First-principles data

monoclinic Cd2 K2 O1 Se2 (space group C2/m, #12) ((010) biaxial strain, ε = -3%) was studied in evGW@r2SCAN, where its calculated band gap equals 2.92 eV.
Within GGA-PBEsol, tetragonal B1 Fe1 La1 N3 Sr1 Ti1 (space group P4/nmm, #129) is found to have an enthalpy of formation of -1.16 eV/atom.
Within r²SCAN, monoclinic Ba1 La1 N4 Tc1 (space group P2_1/m, #11) is found to have a 5p orbital population per Ba atom (occupied states) of 6.0, an occupied Ba 5p band centre relative to the VBM of -11.64 eV, a 5d orbital population per La atom (occupied states) of 1.4, an occupied La 5d band centre relative to the VBM of -2.12 eV, a 4f orbital population per La atom (occupied states) of 0.2 and an occupied La 4f band centre relative to the VBM of -1.08 eV.
monoclinic Ni4 Pt3 Zn1 (space group C2, #5) was studied in r²SCAN, where its magnetization M equals 0.45 μB/atom.
Within r²SCAN, hexagonal Ga3 Hf3 Ir1 Rh2 (space group P-62m, #189) is found to have a ħω_p of 2.15 eV, a root-mean-square Fermi velocity of 2.84 ×10⁵ m/s, a ρ_0λ product of 33.3 ×10⁻¹⁶ Ω m², a minimum unscreened plasma frequency of 2.08 eV, a maximum plasma frequency of 2.29 eV and a resistivity–mean free path product along the best axis of 29.1 ×10⁻¹⁶ Ω m².
Within LDA, rhombohedral Cd1 Mg1 S2 (space group R3m, #160) ((0001) biaxial strain, ε = -0.75%) is found to have a calculated band gap of 1.81 eV.
orthorhombic Ba4 Se1 Te3 (space group Pmmm, #47) was studied in BLYP (remark: doubtful: it includes the strain energy of another functional's geometry), where its enthalpy of formation equals -1.97 eV/atom.
triclinic Au1 Cl6 Ti1 (space group P-1, #2) was studied in r²SCAN, where its magnetization M equals 0.12 μB/atom.
YCu6O8Cl (space group Fm-3m) was studied in r²SCAN, where its free-carrier plasma energy without interband screening equals 1.34 eV, its first (lowest) plasmon energy equals 12.32 eV, its fraction of incident sunlight absorbed by an opaque specimen equals 73 %, its VLT (10 nm film) equals 58 % and its average interband ε₂ between 800 and 2500 nm equals 7.4.
Within r2SCAN+SOC, electrons in defect chalcopyrite HgGa2Se4 (space group I-4) is found to have a 600 K Seebeck coefficient when doped to 1e+18 carriers per cubic centimeter of -343 uV/K, a 600 K Seebeck coefficient when doped to 1e+19 carriers per cubic centimeter of -162 uV/K and a 600 K Seebeck coefficient when doped to 1e+20 carriers per cubic centimeter of -58 uV/K.
Within GGA-PBEsol, trigonal Ir1 Mo1 O6 Ru1 (space group P3m1, #156) is found to have a V/N of 9.6 A^3/atom.
Within r²SCAN, triclinic H1 K1 O10 P3 Y1 (space group P-1, #2) is found to have a frequency of the strongest IR mode of 2761 cm^-1, an intensity of the strongest IR band of 4232 km/mol, an infrared intensity sum of 14640 km/mol and a largest ω_LO among the polar modes of 2836 cm^-1.